* TaN (P-62m), neutral N vacancy, N-rich: DFT (r2SCAN) E_f (unrelaxed) 3.96 eV, Δμ_tot 0.0 Bohr magnetons
* cubic BP, neutral P-site vacancy, in the phosphorus-rich limit: DFT (r2SCAN) E_f (unrelaxed) 6.49 eV, Δμ_tot 1 Bohr magnetons
* Pd3In7 (Im-3m), neutral In-site vacancy, 12d (0.25, 0, 0.5), In-rich chemical potentials: DFT (r2SCAN) E_f (unrelaxed) 1.83 eV, Δμ_tot 0.0 Bohr magnetons
* SnS (Cmcm), neutral S-site vacancy, in the sulfur-rich limit: r2SCAN+rVV10 E_f (unrelaxed) 2.52 eV, Δμ_tot 0.0 Bohr magnetons